compound  symmetry  method  result
monoclinic Ag2In2SeTe3  C2, monoclinic  MS0  volume of the conventional unit cell 511.3 Å³; number of formula units Z 2
rhombohedral NaIn2PuBr6  R3, rhombohedral  r2SCAN+U  volume of the conventional unit cell (hexagonal axes) 1077 Å³; number of formula units Z 3; volume per atom 35.91 Å³
TaNi6Cd  P4/mmm  PET-OMat-S (machine-learned potential)  volume of the conventional unit cell 100.7 Å³; number of formula units Z 1
cubic RhAsTe  P213, cubic  r2SCAN+rVV10  volume of the conventional unit cell (Z = 4) 236.2 Å³; volume per atom 19.68 Å³